When A15 V<sub>3</sub>Pd (Pm-3n) is calculated with r²SCAN+rVV10, the volume of the conventional unit cell is 108.8 Å³ and the number of formula units Z is 2.
We ran PET-OMAD-S+D3(BJ) (machine-learned potential) on C₁₀H₁₀AuN₂Se₈ (P1̄) and found that its unit cell volume (Z = 2) is 818.5 Å³.
When fcc LaH<sub>3</sub> is calculated with LDA, the cell volume is 162.5 Å³ and the number of formula units Z is 4.
When NaLiBi2O6 (R3) is calculated with HSE06, the volume of the unit cell (hexagonal axes) is 420.0 Å³ and the number of formula units Z is 3.
We ran r²SCAN+rVV10 on (ClO<sub>2</sub>F)<sub>2</sub>(Cl<sub>2</sub>)(ClF<sub>3</sub>)<sub>2</sub> (P-1) and found that its volume of the conventional unit cell is 301.7 Å³, its number of formula units Z is 1 and its volume per atom is 16.76 Å³.
When wurtzite BP (P6<sub>3</sub>mc) is calculated with vdW-DF3-opt1, the unit cell volume is 46.57 Å³ and the number of atoms in the cell is 4.
We ran PBE on α-Al2O3 (R-3c) and found that its unit cell volume (hexagonal axes) is 262.5 Å³ and its number of formula units Z is 6.
We ran LDA on 1T-HfTe<sub>2</sub> and found that its volume of the unit cell is 82.25 Å³, its number of formula units Z is 1 and its volume per atom is 27.42 Å³.